Calculated properties

WC predicts that Ti$_3$NbCN$_3$ (space group Amm2, No. 38) (remark: doubtful: it includes the strain energy of another functional's geometry) has a ΔE$_f$ of -1.75 eV/atom. HSE06 gives GaB4N4Sb (space group Imm2) a ΔE$_f$ of -0.14 eV/atom. SevenNet-l3i5 (machine-learned potential) gives ZrPtCu$_2$ (space group P4/mmm, No. 123) a ΔE$_f$ of -0.34 eV/atom. r2SCAN+rVV10 gives Sn$_2$SiSe$_4$ (space group P2$_1$/m, No. 11) a ΔE$_f$ of -0.45 eV/atom. HSE06 gives Y4NiGa3 (space group Imm2) (remark: doubtful: it includes the strain energy of another functional's geometry) a ΔE$_f$ of -0.65 eV/atom. r²SCAN gives ternary skutterudite Ge3Ir2S3 (space group R-3) a ΔE$_f$ of -0.59 eV/atom. r²SCAN predicts that AuTaS$_3$ (space group Pnma, No. 62) has a ΔE$_f$ of -0.69 eV/atom. MACE-MPA-0 (machine-learned potential) gives TiPd$_3$SiGe (space group P$\bar{6}$m2, No. 187) a ΔE$_f$ of -0.43 eV/atom. r²SCAN predicts that PbSi6C3Ge4 (space group Cm) (remark: doubtful: it includes the strain energy of another functional's geometry) has a ΔE$_f$ of 0.22 eV/atom. rVV10 gives TiReSSe$_3$ (space group P3m1, No. 156) a ΔE$_f$ of -0.61 eV/atom. r2SCAN+U gives clinopyroxene CaMnSi$_2$O$_6$ a ΔE$_f$ of -3.04 eV/atom. As measured, CaMnSi2O6 (C2/c) has a formation enthalpy of -2947.2 kJ/mol (clinopyroxene, 298 K). PET-OMat-S+D3(BJ) (machine-learned potential) gives InGaCl$_6$ (space group C2, No. 5) a ΔE$_f$ of -1.39 eV/atom.